Calculated properties

## Rb3BP2 [C2/c, no. 15]
r2SCAN+rVV10 results
electron density of states mass: 1.2 m_e
effective density of conduction states at 300 K: 3.5e+19 per cm³
distance to the next conduction band: 0.32 eV
hole mass: 2.6 m_e
hole density of states mass: 3.8 m_e
effective density of valence states at 300 K: 1.8e+20 per cm³

## MgZnTe2 [P-4m2]
r2SCAN+rVV10 results
electron density of states mass: 0.17 m_e
effective density of conduction states at 300 K: 1.7e+18 per cm³
distance to the next conduction band: 0.68 eV
hole mass: 0.70 m_e
hole density of states mass: 1.9 m_e
effective density of valence states at 300 K: 6.3e+19 per cm³

## LiPb2GaCl6 [R3, no. 146]
r2SCAN+rVV10 results
electron density of states mass: 4.4 m_e
effective density of conduction states at 300 K: 2.3e+20 per cm³
distance to the next conduction band: 0.13 eV
hole mass: 4.1 m_e
hole density of states mass: 4.6 m_e
effective density of valence states at 300 K: 2.5e+20 per cm³

## Li2AgBiCl6 [R3, no. 146]
r2SCAN results
electron density of states mass: 0.95 m_e
effective density of conduction states at 300 K: 2.3e+19 per cm³
distance to the next conduction band: 0.79 eV
hole mass: 4.4 m_e
hole density of states mass: 8.5 m_e
effective density of valence states at 300 K: 6.2e+20 per cm³

## RbCu2ICl2 [P21/m, no. 11]
r2SCAN+rVV10 results
electron density of states mass: 0.41 m_e
effective density of conduction states at 300 K: 6.7e+18 per cm³
distance to the next conduction band: 1.16 eV
hole mass: 6.2 m_e
hole density of states mass: 6.2 m_e
effective density of valence states at 300 K: 3.9e+20 per cm³

## Na2Cm2Ti3O10 [I4/mmm, no. 139]
r2SCAN results
electron density of states mass: 1.2 m_e
effective density of conduction states at 300 K: 3.3e+19 per cm³
distance to the next conduction band of its spin: 0.12 eV
hole mass: 4.8 m_e
hole density of states mass: 7.1 m_e
effective density of valence states at 300 K: 4.7e+20 per cm³

## Li3PaSn2S6 [C2/m]
r2SCAN results
electron density of states mass: 13 m_e
effective density of conduction states at 300 K: 1.2e+21 per cm³
distance to the next conduction band: 0.10 eV
hole mass: 0.54 m_e
hole density of states mass: 0.75 m_e
effective density of valence states at 300 K: 1.6e+19 per cm³

## Mo2Sb2O11 [R-3m, no. 166]
r2SCAN+rVV10 results
electron density of states mass: 2.2 m_e
effective density of conduction states at 300 K: 8.1e+19 per cm³
distance to the next conduction band: 0.96 eV
hole mass: 3.6 m_e
hole density of states mass: 5.3 m_e
effective density of valence states at 300 K: 3.1e+20 per cm³

## K2CoNpO6 [I4/mmm, no. 139]
r2SCAN+U results
electron density of states mass: 49 m_e
effective density of conduction states at 300 K: 8.6e+21 per cm³
distance to the next conduction band of its spin: 0.00 eV
hole mass: 2.4 m_e
hole density of states mass: 6.5 m_e
effective density of valence states at 300 K: 4.1e+20 per cm³

## HgGaSBr [P3m1, no. 156]
r2SCAN+rVV10 results
electron density of states mass: 0.24 m_e
effective density of conduction states at 300 K: 2.9e+18 per cm³
distance to the next conduction band: 2.48 eV
hole mass: 0.62 m_e
hole density of states mass: 1.0 m_e
effective density of valence states at 300 K: 2.5e+19 per cm³

## Pb2PdBr6 [P21/c, no. 14]
r2SCAN+rVV10 results
electron density of states mass: 4.5 m_e
effective density of conduction states at 300 K: 2.4e+20 per cm³
distance to the next conduction band: 0.00 eV
hole mass: 4.1 m_e
hole density of states mass: 6.7 m_e
effective density of valence states at 300 K: 4.4e+20 per cm³

## RbBrCl3 [P1]
r2SCAN+rVV10 results
electron density of states mass: 6.8 m_e
effective density of conduction states at 300 K: 4.4e+20 per cm³
distance to the next conduction band: 0.11 eV
hole mass: 3.5 m_e
hole density of states mass: 7.2 m_e
effective density of valence states at 300 K: 4.8e+20 per cm³

## Y2Ag2Te3S [Cm, no. 8]
r2SCAN+rVV10 results
electron density of states mass: 1.1 m_e
effective density of conduction states at 300 K: 3.1e+19 per cm³
distance to the next conduction band: 0.46 eV
hole mass: 0.42 m_e
hole density of states mass: 0.40 m_e
effective density of valence states at 300 K: 6.4e+18 per cm³

## VO(SO4)·5H2O [Pmn21, no. 31]
r2SCAN+U+rVV10 results
electron density of states mass: 19 m_e
effective density of conduction states at 300 K: 2.1e+21 per cm³
distance to the next conduction band of its spin: 0.00 eV
distance to the conduction bottom of the other spin: 0.76 eV
hole density of states mass: 18 m_e
effective density of valence states at 300 K: 2e+21 per cm³

## Ra2SrUO6 [P21/c, no. 14]
r2SCAN results
electron density of states mass: 42 m_e
effective density of conduction states at 300 K: 6.8e+21 per cm³
distance to the next conduction band: 0.00 eV
hole mass: 3.8 m_e
hole density of states mass: 7.9 m_e
effective density of valence states at 300 K: 5.6e+20 per cm³

## RbBeCl3 [C2/m, no. 12]
r2SCAN+rVV10 results
electron density of states mass: 0.41 m_e
effective density of conduction states at 300 K: 6.7e+18 per cm³
distance to the next conduction band: 0.38 eV
hole mass: 5.3 m_e
hole density of states mass: 11 m_e
effective density of valence states at 300 K: 9.8e+20 per cm³